Simulation summary

At the r2SCAN+rVV10 level, hexagonal SrP (P6̄2m) shows a total magnetic moment of 0.00 μB/formula unit. At the r2SCAN+rVV10 level, Rh2Sn3S3 (R-3) shows a total magnetic moment of 0.00 μB/formula unit. According to DFT (r2SCAN), tetragonal ThGeTe (I4/mmm) has a total magnetic moment of 0.00 μB/formula unit. According to DFT (r2SCAN), tetragonal NbLaNaKO₅ (P4/nmm) has a total magnetic moment of 0.00 μB/formula unit. According to r2SCAN+rVV10, monoclinic Pd₃SrCsSb₃ (C2/m) has a total magnetic moment of 0.00 μB/formula unit. At the DFT (r2SCAN) level, Y2Ti2Si3 (P21/c) shows a total magnetic moment of 0.00 μB/formula unit. According to DFT (r2SCAN), Ca5Si3F (I4/mcm) has a total magnetic moment of 0.97 μB/formula unit. According to r2SCAN+rVV10, monoclinic Rh₂CoSe₄ (Cm) has a total magnetic moment of 0.00 μB/formula unit. According to DFT (r2SCAN), tetragonal Sn₄IrMg (I4/mcm) has a total magnetic moment of 0.00 μB/formula unit. At the r2SCAN+rVV10 level, monoclinic TlAsO₂ (Cc) shows a total magnetic moment of 0.00 μB/formula unit. According to AM05, orthorhombic Ga₃Ni₃Co₃ZrHf₂ (Imm2) has a total magnetic moment of 0.00 μB/formula unit. At the vdW-DF3-opt2 level, 1T-ZrSe₂ (P3̄m1) shows a total magnetic moment of 0.00 μB/formula unit.